Computed values

## pyrochlore Y2Pt2O7
DFT-r2SCAN results
unit cell volume: 1057 Å³
number of atoms in the cell: 88

## PdCu5Sn2 intermetallic (Pmm2, no. 25)
DFT-PBE results
unit cell volume: 119.6 Å³
number of formula units Z: 1

## Nb2Ti3V4 (P-3m1)
DFT-HSE06 results
unit cell volume (Z = 1): 139.9 Å³
volume per atom: 15.54 Å³

## Ge3 Sb2 Se3 Te3 (Cm, no. 8)
DFT-PBEsol results
unit cell volume (Z = 2): 595.0 Å³
volume per atom: 27.05 Å³

## Ru2GeSb (Pmc21)
PET-OMAD-S (machine-learned potential) results
unit cell volume (Z = 2): 130.5 Å³

## Cu2Ga (I4/mmm)
DFT-r2SCAN results
unit cell volume: 75.00 Å³
number of atoms in the cell: 6
volume per atom: 12.50 Å³

## LaAl2Si2 (lanthanum aluminum silicide) (P-3m1, no. 164)
DFT-r2SCAN results
unit cell volume: 108.9 Å³
number of atoms in the cell: 5

## Ag1 As1 O4 Zn1 (I-4, no. 82)
OFR2 results
unit cell volume: 200.6 Å³
number of atoms in the cell: 14
volume per atom: 14.33 Å³

## YHfZn4 intermetallic (Pmmm, no. 47)
DFT-r2SCAN results
unit cell volume: 108.0 Å³
number of formula units Z: 1
volume per atom: 18.00 Å³

## TaPd8Au2 intermetallic (C2/m, no. 12)
DFT-r2SCAN results
unit cell volume (Z = 2): 340.8 Å³

## Ac3 As1 S6 Sc2 (Cmc21, no. 36)
r2SCAN+rVV10 results
unit cell volume: 1243 Å³
number of atoms in the cell: 48

## Zn2MnPN4 (I-42m)
DFT-r2SCAN results
unit cell volume: 171.0 Å³
number of formula units Z: 2

## S3 Si1 Tl1 (P-31m, no. 162)
vdW-DF3-opt1 results
unit cell volume: 223.4 Å³
number of atoms in the cell: 10

## La3Sn4Ge2 (lanthanum tin germanide) (C2/m, no. 12)
DFT-PBEsol results
unit cell volume (Z = 2): 482.6 Å³

## KAgI2 (potassium silver iodide) (Pna21, no. 33)
r2SCAN+rVV10 results
unit cell volume (Z = 4): 589.0 Å³
volume per atom: 36.81 Å³

## Cs2NiCrS4 (cesium nickel chromium sulfide) (Fddd, no. 70)
r2SCAN+rVV10 results
unit cell volume: 1743 Å³
number of atoms in the cell: 64

## Cu8Ti2Pt intermetallic (C2/m, no. 12)
PET-OMat-S (machine-learned potential) results
unit cell volume (Z = 2): 286.9 Å³

## MnV2O4 (Fd-3m)
DFT-r2SCAN results
unit cell volume: 607.6 Å³
number of formula units Z: 8
volume per atom: 10.85 Å³

## InGaNAs (P3m1)
DFT-r2SCAN results
unit cell volume (Z = 3): 227.9 Å³

## Y7Pd2S2 (Imm2)
DFT-r2SCAN results
unit cell volume: 544.7 Å³
number of formula units Z: 2

## YScAu4 intermetallic (C2/m, no. 12)
vdW-DF-cx results
unit cell volume (Z = 2): 229.6 Å³
volume per atom: 19.13 Å³

## WOsB8 (Pmma)
DFT-PBE results
unit cell volume: 163.2 Å³
number of formula units Z: 2
volume per atom: 8.160 Å³

## La2WO6 (lanthanum tungsten oxide) (Pmn21, no. 31)
DFT-HSE06 results
unit cell volume (54 atoms): 809.5 Å³

## HfPd2Zn intermetallic (Fm-3m, no. 225)
DFT-r2SCAN results
unit cell volume: 256.2 Å³
number of atoms in the cell: 16

## ZrSnBr8 (zirconium tin bromide) (P2, no. 3)
HSE06+D3 results
unit cell volume: 347.9 Å³
number of atoms in the cell: 10

## Ga1 In1 N1 Sb1 (P3m1, no. 156)
DFT (LDA) results
unit cell volume: 83.34 Å³
number of atoms in the cell: 4

## RbReF8 (rubidium rhenium fluoride) (P4/nmm, no. 129)
DFT-r2SCAN results
unit cell volume: 284.4 Å³
number of atoms in the cell: 20

## rock-salt SrSe
revPBE results
unit cell volume (8 atoms): 257.9 Å³

## W2MoSi6 (tungsten molybdenum silicide) (Immm, no. 71)
PET-OMAD-S (machine-learned potential) results
unit cell volume: 240.2 Å³
number of formula units Z: 2

## Ag1 As2 La2 O1 (C2/m, no. 12)
DFT-PBEsol results
unit cell volume: 518.5 Å³
number of formula units Z: 4
volume per atom: 21.60 Å³

## YTaCu2Si4 (yttrium tantalum copper silicide) (P4mm, no. 99)
PET-MAD-S 1.6 (machine-learned potential) results
unit cell volume: 125.5 Å³
number of atoms in the cell: 8

## GaRuO4 (gallium ruthenium oxide) (I41md, no. 109)
DFT-HSE06 results
unit cell volume: 246.0 Å³
number of formula units Z: 4